Computed values

## cobalt copper arsenide CoCuAs (P4/nmm)
r²SCAN results
total spin moment: 0.63 μB per formula unit

## thorium platinum germanide ThPtGe (F4̄3m)
r²SCAN+rVV10 results
total spin moment: 0.00 μB per formula unit